| formula | symmetry | method | result |
|---|---|---|---|
| Lu3SeI7 | P3m1 | rev-vdW-DF2 | unit cell volume (Z = 1) 414.7 Å³ |
| KGeH3 | Pnma | r²SCANh | unit cell volume 331.0 Å³; number of atoms in the cell 20 |
| PdF2-type NiF2 | Pa-3 | r²SCAN+U | unit cell volume 121.7 Å³; number of formula units Z 4 |
| Sm3Bi5O12 | P1 | HSE06 hybrid DFT | unit cell volume 689.6 Å³; number of formula units Z 2; volume per atom 17.24 Å³ |